DFT results

Mg4STe3 (P3m1) by PET-OMat-S (machine-learned potential) => enthalpy of formation -0.97 eV per atom
MnPt0.25Rh0.75 (Pm-3m), random alloy by r²SCAN => enthalpy of formation -0.49 eV per atom
Hf2Ni2SnGe (Pm) by r²SCAN => enthalpy of formation -0.72 eV per atom
Be2SeTe (I-42d) by OFR2 => enthalpy of formation -0.63 eV per atom